Cr4Mn2Al3C3 in C2/c | r²SCAN | formation energy relative to the convex hull: 8 meV atom⁻¹ | E_coh: 4.65 eV per atom | N(EF): 0.28 per eV per atom | unrenormalised electronic heat capacity coefficient: 7.8 mJ/(mol K²) | ρ: 5.28 g/cm^3
AgSb3 in R-3m, no. 166 | r2SCAN+rVV10 | formation energy relative to the convex hull: 110 meV atom⁻¹ | E_coh: 2.78 eV per atom | N(EF): 0.48 per eV per atom | unrenormalised electronic heat capacity coefficient: 4.52 mJ/(mol K²) | ρ: 7.59 g/cm^3 | ΔEf with SOC: 0.110 eV per atom
Sc4TeSe2 in Cmcm, no. 63 | r²SCAN | formation energy relative to the convex hull: 73 meV atom⁻¹ | E_coh: 4.72 eV per atom | N(EF): 0.52 per eV per atom | unrenormalised electronic heat capacity coefficient: 8.54 mJ/(mol K²) | ρ: 4.97 g/cm^3 | ΔEf with SOC: -1.370 eV per atom
IrCa2Sr in Pnma, no. 62 | r²SCAN | formation energy relative to the convex hull: 35 meV atom⁻¹ | E_coh: 3.53 eV per atom | N(EF): 0.55 per eV per atom | unrenormalised electronic heat capacity coefficient: 5.24 mJ/(mol K²) | ρ: 4.92 g/cm^3 | ΔEf with SOC: -0.235 eV per atom
SnPt6Pd12 in R-3, no. 148 | r²SCAN | formation energy relative to the convex hull: 6 meV atom⁻¹ | E_coh: 4.69 eV per atom | N(EF): 1.40 per eV per atom | unrenormalised electronic heat capacity coefficient: 62.7 mJ/(mol K²) | ρ: 14.74 g/cm^3 | ΔEf with SOC: -0.139 eV per atom
IrCoTaMg in F-43m, no. 216 | r²SCAN | formation energy relative to the convex hull: 0.0 meV atom⁻¹ | E_coh: 5.83 eV per atom | N(EF): 0.33 per eV per atom | unrenormalised electronic heat capacity coefficient: 3.08 mJ/(mol K²) | ρ: 12.85 g/cm^3 | ΔEf with SOC: -0.455 eV per atom
In4La3Ba in Pmma, no. 51 | r²SCAN | formation energy relative to the convex hull: 59 meV atom⁻¹ | E_coh: 3.51 eV per atom | N(EF): 0.55 per eV per atom | unrenormalised electronic heat capacity coefficient: 10.24 mJ/(mol K²) | ρ: 6.51 g/cm^3
fluorite-type GdH2 | r²SCAN | formation energy relative to the convex hull: 0.0 meV atom⁻¹ | E_coh: 3.64 eV per atom | N(EF): 0.23 per eV per atom | unrenormalised electronic heat capacity coefficient: 1.65 mJ/(mol K²) | ρ: 7.15 g/cm^3 [expt.: density 7.08 g/cm³]
Mg3PdIn3Ge2 in P-62m | r²SCAN | formation energy relative to the convex hull: 101 meV atom⁻¹ | E_coh: 2.93 eV per atom | N(EF): 0.17 per eV per atom | unrenormalised electronic heat capacity coefficient: 3.69 mJ/(mol K²) | ρ: 6.02 g/cm^3
IrNiNb2 in P4/mmm, no. 123 | r²SCAN | formation energy relative to the convex hull: 79 meV atom⁻¹ | E_coh: 6.54 eV per atom | N(EF): 0.76 per eV per atom | unrenormalised electronic heat capacity coefficient: 7.20 mJ/(mol K²) | ρ: 12.11 g/cm^3 | ΔEf with SOC: -0.385 eV per atom
ZnSrP in Pnma, no. 62 | r²SCAN | formation energy relative to the convex hull: 124 meV atom⁻¹ | E_coh: 3.04 eV per atom | N(EF): 0.38 per eV per atom | unrenormalised electronic heat capacity coefficient: 2.67 mJ/(mol K²) | ρ: 4.17 g/cm^3
PaTl2Te3O12 in R-3m, no. 166 | r²SCAN | formation energy relative to the convex hull: 24 meV atom⁻¹ | E_coh: 4.40 eV per atom | N(EF): 0.09 per eV per atom | unrenormalised electronic heat capacity coefficient: 3.8 mJ/(mol K²) | ρ: 6.77 g/cm^3 | ΔEf with SOC: -1.516 eV per atom
NiLuBC in P4/nmm, no. 129 | r²SCAN | formation energy relative to the convex hull: 0.0 meV atom⁻¹ | E_coh: 6.34 eV per atom | N(EF): 0.16 per eV per atom | unrenormalised electronic heat capacity coefficient: 1.56 mJ/(mol K²) | ρ: 9.38 g/cm^3
Ti2Al in Cmcm | r²SCAN | formation energy relative to the convex hull: 18 meV atom⁻¹ | E_coh: 4.65 eV per atom | N(EF): 0.59 per eV per atom | unrenormalised electronic heat capacity coefficient: 4.20 mJ/(mol K²) | ρ: 4.08 g/cm^3
Mg4Cu2Zn3 in C2/m | r²SCAN | formation energy relative to the convex hull: 92 meV atom⁻¹ | E_coh: 2.20 eV per atom | N(EF): 0.26 per eV per atom | unrenormalised electronic heat capacity coefficient: 5.58 mJ/(mol K²) | ρ: 4.63 g/cm^3
Al4IrRhNi2 in R-3m, no. 166 | r²SCAN | formation energy relative to the convex hull: 47 meV atom⁻¹ | E_coh: 5.37 eV per atom | N(EF): 0.61 per eV per atom | unrenormalised electronic heat capacity coefficient: 11.52 mJ/(mol K²) | ρ: 8.51 g/cm^3 | ΔEf with SOC: -0.837 eV per atom
Zn9Fe4 in I-43m, no. 217 | r²SCAN | formation energy relative to the convex hull: 0.0 meV atom⁻¹ | E_coh: 2.48 eV per atom | N(EF): 0.31 per eV per atom | unrenormalised electronic heat capacity coefficient: 9.6 mJ/(mol K²) | ρ: 7.70 g/cm^3
CrCoTe4 in P2/m, no. 10 | r2SCAN+rVV10 | formation energy relative to the convex hull: 54 meV atom⁻¹ | E_coh: 3.36 eV per atom | N(EF): 0.50 per eV per atom | unrenormalised electronic heat capacity coefficient: 7.14 mJ/(mol K²) | ρ: 7.09 g/cm^3 | ΔEf with SOC: -0.237 eV per atom
In3CuPt2Y3 in P-62m, no. 189 | r²SCAN | formation energy relative to the convex hull: 0.0 meV atom⁻¹ | E_coh: 4.82 eV per atom | N(EF): 0.57 per eV per atom | unrenormalised electronic heat capacity coefficient: 12.15 mJ/(mol K²) | ρ: 9.23 g/cm^3 | ΔEf with SOC: -0.941 eV per atom
Pa3Fr4O10 in I4/mmm, no. 139 | r²SCAN | formation energy relative to the convex hull: 6 meV atom⁻¹ | N(EF): 0.37 per eV per atom | unrenormalised electronic heat capacity coefficient: 14.8 mJ/(mol K²) | ρ: 8.69 g/cm^3 | ΔEf with SOC: -2.993 eV per atom
ScPdSn in P-62m | r²SCAN | formation energy relative to the convex hull: 0.0 meV atom⁻¹ | E_coh: 4.67 eV per atom | N(EF): 0.28 per eV per atom | unrenormalised electronic heat capacity coefficient: 2.01 mJ/(mol K²) | ρ: 7.69 g/cm^3 | ΔEf with SOC: -0.874 eV per atom
TlBaRb2As2 in Pmc2_1, no. 26 | r2SCAN+rVV10 | formation energy relative to the convex hull: 8 meV atom⁻¹ | E_coh: 2.76 eV per atom | N(EF): 0.27 per eV per atom | unrenormalised electronic heat capacity coefficient: 3.78 mJ/(mol K²) | ρ: 5.38 g/cm^3 | ΔEf with SOC: -0.707 eV per atom
TiZrSi4 in Amm2, no. 38 | r²SCAN | formation energy relative to the convex hull: 11 meV atom⁻¹ | E_coh: 5.43 eV per atom | N(EF): 0.19 per eV per atom | unrenormalised electronic heat capacity coefficient: 2.76 mJ/(mol K²) | ρ: 4.49 g/cm^3
BeTi6Sb2 in P-62m, no. 189 | r²SCAN | formation energy relative to the convex hull: 0.0 meV atom⁻¹ | E_coh: 4.56 eV per atom | N(EF): 0.59 per eV per atom | unrenormalised electronic heat capacity coefficient: 12.42 mJ/(mol K²) | ρ: 5.77 g/cm^3 | ΔEf with SOC: -0.453 eV per atom
Pd2Pt3Ga8 in Cmmm | r²SCAN | formation energy relative to the convex hull: 101 meV atom⁻¹ | E_coh: 4.23 eV per atom | N(EF): 0.36 per eV per atom | unrenormalised electronic heat capacity coefficient: 11.0 mJ/(mol K²) | ρ: 10.47 g/cm^3 | ΔEf with SOC: -0.523 eV per atom
Mg5Ag5Zn2 in R-3m | r²SCAN | formation energy relative to the convex hull: 59 meV atom⁻¹ | E_coh: 2.29 eV per atom | N(EF): 0.29 per eV per atom | unrenormalised electronic heat capacity coefficient: 8.0 mJ/(mol K²) | ρ: 6.05 g/cm^3
Y8SiSe3S3 in R-3m, no. 166 | r²SCAN | formation energy relative to the convex hull: 14 meV atom⁻¹ | E_coh: 5.48 eV per atom | N(EF): 0.38 per eV per atom | unrenormalised electronic heat capacity coefficient: 13.3 mJ/(mol K²) | ρ: 4.93 g/cm^3
Ca6Ge2NS in P2_1/c, no. 14 | r2SCAN+rVV10 | formation energy relative to the convex hull: 55 meV atom⁻¹ | E_coh: 4.04 eV per atom | N(EF): 0.50 per eV per atom | unrenormalised electronic heat capacity coefficient: 11.8 mJ/(mol K²) | ρ: 2.91 g/cm^3
InAu2Ba in R-3m, no. 166 | r²SCAN | formation energy relative to the convex hull: 79 meV atom⁻¹ | E_coh: 3.46 eV per atom | N(EF): 0.49 per eV per atom | unrenormalised electronic heat capacity coefficient: 4.60 mJ/(mol K²) | ρ: 9.64 g/cm^3 | ΔEf with SOC: -0.639 eV per atom
GaHf3 in Cmcm, no. 63 | r²SCAN | formation energy relative to the convex hull: 55 meV atom⁻¹ | E_coh: 5.78 eV per atom | N(EF): 0.96 per eV per atom | unrenormalised electronic heat capacity coefficient: 9.04 mJ/(mol K²) | ρ: 12.26 g/cm^3 | ΔEf with SOC: -0.296 eV per atom
InAu2Ag5 in Pbam, no. 55 | r²SCAN | formation energy relative to the convex hull: 12 meV atom⁻¹ | E_coh: 3.04 eV per atom | N(EF): 0.25 per eV per atom | unrenormalised electronic heat capacity coefficient: 4.64 mJ/(mol K²) | ρ: 12.2 g/cm^3 | ΔEf with SOC: -0.091 eV per atom
Mn4AuGeN2 in P-6m2 | r²SCAN | formation energy relative to the convex hull: 61 meV atom⁻¹ | E_coh: 4.13 eV per atom | N(EF): 0.32 per eV per atom | unrenormalised electronic heat capacity coefficient: 5.92 mJ/(mol K²) | ρ: 8.50 g/cm^3 | ΔEf with SOC: -0.404 eV per atom